DFT results

1. TaVMo2S6Se2 [Pm]: r2SCAN+D3(BJ) mean bond length at the Ta site for 6-fold coordination 2.441 angstrom, mean bond length at the V site for 6-fold coordination 2.394 angstrom